Computed values

## triclinic CdHf4Pt4Zn3 [P-1], +2.4% biaxial strain parallel to (010)
AM05 results
density of states within about 0.4 eV of the Fermi level: 0.446 states/eV per atom

## AsO2 [Pmna], at 6 GPa
r²SCAN+D3(BJ) results
density of states within about 0.4 eV of the Fermi level: 0.016 states/eV per atom

## 1T-PtSe2
r²SCAN+D3(BJ) results
remark: doubtful: the average over energy may be far from the value at the Fermi level itself, and can even change the other way
density of states within about 0.4 eV of the Fermi level: 0.202 states/eV per atom

## monoclinic AuSb3Sn2 [Cm], Cm ordered phase
OFR2 results
density of states within about 0.4 eV of the Fermi level: 0.280 states/eV per atom

## W2TiMoSe8 [Cm], Ta substituting for W (site 2 of 2), 1 in 4
vdW-DF-C09 results
density of states within about 0.4 eV of the Fermi level: 0.491 states/eV per atom

## tetragonal AlMn2Ti [P4/mmm]
DFT-PBEsol results
density of states within about 0.4 eV of the Fermi level: 0.711 states/eV per atom
spin polarisation near the Fermi level: -53.38 %
largest spin moment on one atom: 1.704 μB

## tetragonal Al8Fe4Hf [I4/mmm]
DFT (LDA) results
density of states within about 0.4 eV of the Fermi level: 0.574 states/eV per atom
spin polarisation near the Fermi level: -10.09 %
largest spin moment on one atom: 1.122 μB
magnetocrystalline anisotropy (positive for an easy axis): -0.122 meV/atom
magnetocrystalline anisotropy per volume (positive for an easy axis): -1.478 MJ/m³
orbital moment of the most magnetic element: 0.030 μB

## La2Pd4AgSb3 [C222]
DFT-r2SCAN results
density of states within about 0.4 eV of the Fermi level: 0.393 states/eV per atom

## trigonal In4Mg7Sn [P-3m1]
HSEsol results
density of states within about 0.4 eV of the Fermi level: 0.295 states/eV per atom

## orthorhombic AlB4Ti3 [Pmmm], In_{Al} center, 1 out of 4
DFT-r2SCAN results
density of states within about 0.4 eV of the Fermi level: 0.427 states/eV per atom

## Sc3TeS2 [P-3m1]
DFT (LDA) results
density of states within about 0.4 eV of the Fermi level: 0.600 states/eV per atom

## orthorhombic AuInSr [Pnma], biaxially strained by +2.25% in the (001) plane, cell otherwise fixed
r²SCAN+SOC results
density of states within about 0.4 eV of the Fermi level: 0.486 states/eV per atom

## trigonal AgBa3Sr3Zn2 [P31m], V_{Sr} (q = 0) center, 27 atoms/cell
DFT-r2SCAN results
density of states within about 0.4 eV of the Fermi level: 1.151 states/eV per atom

## B2 CoFe
DFT (LDA) results
density of states within about 0.4 eV of the Fermi level: 0.833 states/eV per atom
spin polarisation near the Fermi level: -65.19 %
largest spin moment on one atom: 2.898 μB
experiment: ordered moment = 2.9 μB (for Fe)

## La2RuNi3Si4 [P-4m2], Fe substituting for Ru, 1 in 4
BEEF-vdW results
density of states within about 0.4 eV of the Fermi level: 0.548 states/eV per atom

## trigonal IrNi2Sb6 [P-31m], Pt_{Ni} center, 1 out of 6
DFT (LDA) results
density of states within about 0.4 eV of the Fermi level: 0.360 states/eV per atom

## cubic MoNb2V [F-43m], Vac_{V} (q = 0) center, 32 atoms/cell
vdW-DF-C09 results
density of states within about 0.4 eV of the Fermi level: 1.125 states/eV per atom

## orthorhombic Ag2Ir13Ta12 [Fmm2], middle dopant pair
DFT-HSE06 results
density of states within about 0.4 eV of the Fermi level: 0.525 states/eV per atom

## trigonal AlAuCa [P31m]
DFT-HSE06 results
density of states within about 0.4 eV of the Fermi level: 0.407 states/eV per atom

## tetragonal HfN8Nb2Ti5 [I4/mmm], N_{i} (q = 0) center, 32 atoms/cell
optB86b-vdW results
density of states within about 0.4 eV of the Fermi level: 0.410 states/eV per atom

## cubic FePd7 [Fm-3m], Pd_{Fe} (q = 0) center, 32 atoms/cell
HSE12s results
density of states within about 0.4 eV of the Fermi level: 0.471 states/eV per atom
spin polarisation near the Fermi level: -71.22 %
net spin moment of the cell: 22.53 μB
largest spin moment on one atom: 4.013 μB

## cubic Pd2Si [Fm-3m]
optB88-vdW results
density of states within about 0.4 eV of the Fermi level: 0.459 states/eV per atom

## tetragonal BaIrP2Rh [I-4m2], Ir_{Rh} (q = 0) center, 25 atoms/cell
DFT-HSE06 results
density of states within about 0.4 eV of the Fermi level: 0.385 states/eV per atom

## tetragonal As4La2Pt3Ru [P-4m2]
rev-vdW-DF2 results
density of states within about 0.4 eV of the Fermi level: 0.509 states/eV per atom

## trigonal As2AuTi6 [P31m], V_{Ti} (q = 0) center (6-fold site), 27 atoms/cell
DFT-HSE06 results
density of states within about 0.4 eV of the Fermi level: 0.580 states/eV per atom

## β-Mn-type Al2CMo3
MS0 results
density of states within about 0.4 eV of the Fermi level: 0.628 states/eV per atom

## tetragonal Ni4P2Yb [P4_2/mnm]
DFT-PBEsol results
density of states within about 0.4 eV of the Fermi level: 1.768 states/eV per atom

## trigonal BaLuO8P2 [P-3m1], +2% biaxial strain parallel to (0001)
DFT-r2SCAN results
density of states within about 0.4 eV of the Fermi level: 0.807 states/eV per atom
energy relative to the unstrained cell: 6.004 meV/atom
mean in-plane stress, positive in tension: 3.008 GPa

## orthorhombic GaNb6Ti [Amm2]
r²SCAN+SOC results
density of states within about 0.4 eV of the Fermi level: 1.000 states/eV per atom

## hexagonal Nb2Ti [P6_3/mmc]
DFT-HSE06 results
density of states within about 0.4 eV of the Fermi level: 1.230 states/eV per atom

## orthorhombic Ge3MoSiW [Amm2], As_{Ge} center (next to 2 Ge, 3 Mo, 3 Si and 2 W), 1 out of 18
DFT-HSE06 results
density of states within about 0.4 eV of the Fermi level: 0.137 states/eV per atom

## rhombohedral Mo3Si2W3 [R-3], m/n superlattice, m = 2, n = 2
DFT-HSE06 results
density of states within about 0.4 eV of the Fermi level: 0.369 states/eV per atom